fingerite (Cu₁₁V₆O₂₆), at T = 600 K | r2SCAN | frequency at which the normalised accumulated lattice thermal conductivity for 100 nm crystallites reaches 50%: 55 1/cm | frequency at which the normalised accumulated lattice thermal conductivity for 100 nm crystallites reaches 90%: 257 1/cm
Ni₅O₆ [C2/m], at T = 300 K | r²SCAN+U | frequency at which the normalised accumulated lattice thermal conductivity for 100 nm crystallites reaches 50%: 112 1/cm | frequency at which the normalised accumulated lattice thermal conductivity for 100 nm crystallites reaches 90%: 243 1/cm
BaEr₂Se₄ [Pnma], at T = 600 K | r²SCAN+rVV10 | frequency at which the normalised accumulated lattice thermal conductivity for 100 nm crystallites reaches 50%: 45 1/cm | frequency at which the normalised accumulated lattice thermal conductivity for 100 nm crystallites reaches 90%: 98 1/cm
AuRhO2 [P63/mmc], at 600 K | r2SCAN | frequency at which the normalised accumulated lattice thermal conductivity for 100 nm crystallites reaches 50%: 156 1/cm | frequency at which the normalised accumulated lattice thermal conductivity for 100 nm crystallites reaches 90%: 264 1/cm